{"formula": "Rb2Cu3AcF12", "sg": "R-3m", "xc": "DFT-r2SCAN", "density of states at the Fermi level [per eV per atom]": 0.043}
{"formula": "SrAgSbS3", "sg": "P2_1/m", "xc": "DFT-r2SCAN", "Vzz(Sb) [×10²¹ V/m²]": -12.1, "antimony electric field gradient (EFG) asymmetry parameter": 0.03, "magnitude of the Sb quadrupole coupling constant [MHz]": 158, "highest pure quadrupole resonance frequency of antimony [MHz]": 47.5}
{"formula": "delafossite CuRhO2", "sg": "R-3m", "xc": "DFT-r2SCAN", "square root of the per-axis mean-square displacement (MSD) of Cu at 298 K [angstrom]": 0.107, "square root of the per-axis mean-square displacement (MSD) of Rh at 298 K [angstrom]": 0.059, "square root of the per-axis mean-square displacement (MSD) of O at 298 K [angstrom]": 0.072}
{"formula": "FeCoAl2", "sg": "I4/mmm", "case": "(112) facet, outermost layer FeCoAl2, subsurface FeCoAl2", "xc": "DFT-r2SCAN", "Fe magnetic moment (topmost sites, within atomic spheres) [μ_B]": 2.60, "Co magnetic moment (topmost sites, within atomic spheres) [μ_B]": 1.09}
{"formula": "AlB2-type vanadium diboride", "sg": "P6/mmm", "xc": "r²SCAN-L", "formation enthalpy [eV/atom]": -0.71, "measured": "formation enthalpy = -203.9 kJ/mol (hexagonal)"}
{"formula": "CaB4S7", "sg": "Pmn2_1", "case": "600 K", "xc": "DFT-r2SCAN", "lattice thermal conductivity (κl) along [100] [W m⁻¹ K⁻¹]": 1.1, "lattice contribution to the b-axis thermal conductivity [W m⁻¹ K⁻¹]": 1.7, "κ_lat (c axis) [W m⁻¹ K⁻¹]": 2.0}
{"formula": "ZrCr2Al4", "sg": "I4/mmm", "xc": "DFT-r2SCAN", "volume dependence of the magnetic moment, ∂ln m/∂ln V": 1.24, "modulus of hydrostatic compression [GPa]": 106}
{"formula": "TiPdPt6", "sg": "P4/mmm", "xc": "DFT-r2SCAN", "PDOS(EF) of titanium 3d orbitals per eV per atom of Ti": 0.39, "PDOS(EF) of palladium 4d orbitals per eV per atom of Pd": 0.62, "PDOS(EF) of platinum 5d orbitals per eV per atom of Pt": 0.94}
{"formula": "skutterudite SrRu4Sb12", "xc": "DFT-r2SCAN", "nearest-neighbour Ru–Sb distance [angstrom]": 2.64, "nearest-neighbour Sr–Sb distance [angstrom]": 3.54}
{"formula": "HfSbO4", "sg": "C2/m", "xc": "r²SCAN+D3(BJ)", "ρ [g/cm^3]": 7.239, "average nearest-neighbor distance [angstrom]": 2.108, "cell length a [angstrom]": 10.64, "lattice parameter b [angstrom]": 3.259, "unit-cell edge length c [angstrom]": 5.667, "lattice angle β of the conventional cell [degrees]": 121.8}
{"formula": "Ca3Y3Pt4", "sg": "Amm2", "xc": "DFT-r2SCAN", "interband imaginary permittivity ε″ at 0.5 eV": 73, "interband imaginary permittivity ε″ at 0.75 eV": 45, "interband imaginary permittivity ε″ at 1 eV": 34, "interband imaginary permittivity ε″ at 1.25 eV": 28, "interband imaginary permittivity ε″ at 1.5 eV": 21, "interband imaginary permittivity ε″ at 2 eV": 11}
{"formula": "Ba2ScO3F", "sg": "I4mm", "case": "F on O's site, site 2a at 0 0 0.48", "xc": "DFT-HSE06", "(1+/1−) defect level above the top of the valence band [eV]": 4.59, "(1+/1−) defect level below the bottom of the conduction band [eV]": 0.44}
{"formula": "Ti2VNi12Al", "sg": "P-6m2", "xc": "DFT-r2SCAN", "3d orbital population per Ti atom (occupied states)": 3.0, "barycentre of the filled part of the Ti 3d band referenced to the Fermi energy [eV]": -2.89, "3d orbital population per V atom (occupied states)": 3.9, "barycentre of the filled part of the V 3d band referenced to the Fermi energy [eV]": -2.96, "3d orbital population per Ni atom (occupied states)": 8.8, "barycentre of the filled part of the Ni 3d band referenced to the Fermi energy [eV]": -2.33}
{"formula": "Th4MnFe3Si4", "sg": "P-42m", "xc": "DFT-r2SCAN", "bulk modulus [GPa]": 80}
{"formula": "Os2Sb", "sg": "P2_1/m", "case": "without spin polarization", "xc": "DFT-r2SCAN", "ρ [g/cm^3]": 12.97, "cohesive energy per atom [eV/atom]": 5.97, "electronic density of states at the Fermi level N(EF) [per eV per atom]": 0.784}
{"formula": "AgRhF6", "sg": "P-1", "case": "(10-1) surface, ending in F over 2 F", "xc": "DFT-r2SCAN", "isotropic surface stress f (tensile positive) [N/m]": 0.5}